Ba3Ta6Si4O26 in P-62m was studied in DFT-r2SCAN (remark: signs depend on the cell's orientation), where its electrons' part of the Pockels coefficient (r11) equals -0.24 pm/V.
CsSi(P2O7)F in #4 was studied in DFT-r2SCAN (remark: signs depend on the cell's orientation), where its electrons' part of the Pockels coefficient (r22) equals -0.31 pm/V, its electrons' part of the Pockels coefficient (r43) equals 0.26 pm/V, its electrons' part of the Pockels coefficient (r61) equals 0.12 pm/V, its electrons' part of the Pockels coefficient (r32) equals 0.25 pm/V, its electrons' part of the Pockels coefficient (r12) equals 0.11 pm/V and its electrons' part of the Pockels coefficient (r63) equals 0.04 pm/V.
In3AlAs4 in P-43m was studied in r²SCAN and r²SCAN+rVV10 (remark: signs depend on the cell's orientation), where its electrons' part of the Pockels coefficient (r41) equals -3.34 pm/V.
Within r²SCAN and r²SCAN+rVV10, BaCaCdSb2 in Cmc21 (remark: signs depend on the cell's orientation) is found to have an electrons' part of the Pockels coefficient (r51) of 0.88 pm/V, an electrons' part of the Pockels coefficient (r23) of 0.20 pm/V, an electrons' part of the Pockels coefficient (r13) of 0.83 pm/V, an electrons' part of the Pockels coefficient (r42) of 0.21 pm/V and an electrons' part of the Pockels coefficient (r33) of -0.21 pm/V.
ordered Sr0.5Ca0.5Ga2O4 in #44 was studied in DFT-r2SCAN (remark: signs depend on the cell's orientation), where its electrons' part of the Pockels coefficient (r51) equals -0.18 pm/V, its electrons' part of the Pockels coefficient (r13) equals -0.19 pm/V, its electrons' part of the Pockels coefficient (r42) equals -0.32 pm/V, its electrons' part of the Pockels coefficient (r23) equals -0.32 pm/V and its electrons' part of the Pockels coefficient (r33) equals 0.54 pm/V.
Within DFT-r2SCAN, Li3NbO4 in I-43m (remark: signs depend on the cell's orientation) is found to have an electrons' part of the Pockels coefficient (r41) of -0.19 pm/V.
TaRuSb in F-43m was studied in DFT-r2SCAN (remark: signs depend on the cell's orientation), where its electrons' part of the Pockels coefficient (r41) equals -0.50 pm/V.
Within r²SCAN and r²SCAN+rVV10, BaSrMgAs2 in #36 (remark: signs depend on the cell's orientation) is found to have an electrons' part of the Pockels coefficient (r33) of 1.45 pm/V, an electrons' part of the Pockels coefficient (r42) of -0.36 pm/V, an electrons' part of the Pockels coefficient (r23) of -0.36 pm/V, an electrons' part of the Pockels coefficient (r13) of -0.11 pm/V and an electrons' part of the Pockels coefficient (r51) of -0.11 pm/V.
CaH4C4O6 in C2221 was studied in DFT-r2SCAN (remark: signs depend on the cell's orientation), where its electrons' part of the Pockels coefficient (r41) equals 0.40 pm/V, its electrons' part of the Pockels coefficient (r63) equals 0.33 pm/V and its electrons' part of the Pockels coefficient (r52) equals 0.39 pm/V.
Within DFT-r2SCAN, ordered K0.5Li0.5NH2SO3 in #4 (remark: signs depend on the cell's orientation) is found to have an electrons' part of the Pockels coefficient (r22) of -0.12 pm/V, an electrons' part of the Pockels coefficient (r12) of 0.12 pm/V, an electrons' part of the Pockels coefficient (r52) of 0.13 pm/V, an electrons' part of the Pockels coefficient (r43) of -0.07 pm/V, an electrons' part of the Pockels coefficient (r63) of 0.13 pm/V and an electrons' part of the Pockels coefficient (r61) of 0.12 pm/V.
Within DFT-r2SCAN, Mg4SiS6 in #9 (remark: signs depend on the cell's orientation) is found to have an electrons' part of the Pockels coefficient (r23) of 0.08 pm/V, an electrons' part of the Pockels coefficient (r31) of -0.24 pm/V, an electrons' part of the Pockels coefficient (r53) of -0.24 pm/V, an electrons' part of the Pockels coefficient (r13) of 0.05 pm/V, an electrons' part of the Pockels coefficient (r33) of -0.25 pm/V and an electrons' part of the Pockels coefficient (r21) of -0.10 pm/V.
Within DFT-r2SCAN, rubidium lithium molybdate (RbLiMoO4) in #9 (remark: signs depend on the cell's orientation) is found to have an electrons' part of the Pockels coefficient (r62) of 0.68 pm/V, an electrons' part of the Pockels coefficient (r33) of 0.90 pm/V, an electrons' part of the Pockels coefficient (r53) of -0.56 pm/V, an electrons' part of the Pockels coefficient (r31) of -0.56 pm/V, an electrons' part of the Pockels coefficient (r51) of -0.48 pm/V and an electrons' part of the Pockels coefficient (r23) of -0.33 pm/V.
gallium(III) sulfide (Ga2S3) in #44 was studied in DFT-r2SCAN (remark: signs depend on the cell's orientation), where its electrons' part of the Pockels coefficient (r51) equals 1.98 pm/V, its electrons' part of the Pockels coefficient (r23) equals -2.55 pm/V, its electrons' part of the Pockels coefficient (r42) equals -2.68 pm/V, its electrons' part of the Pockels coefficient (r13) equals 1.90 pm/V and its electrons' part of the Pockels coefficient (r33) equals 0.66 pm/V.
Within DFT-r2SCAN, La2O2(O2) in Amm2 (remark: signs depend on the cell's orientation) is found to have an electrons' part of the Pockels coefficient (r13) of 0.56 pm/V, an electrons' part of the Pockels coefficient (r42) of -0.70 pm/V, an electrons' part of the Pockels coefficient (r33) of -0.27 pm/V, an electrons' part of the Pockels coefficient (r51) of 0.63 pm/V and an electrons' part of the Pockels coefficient (r23) of -0.64 pm/V.